{"compound": "gadolinium palladium silicide GdPd₂Si₂", "space_group": "I4/mmm, #139", "method": "r2SCAN", "energy to give off solid Gd [eV per atom]": 2.72}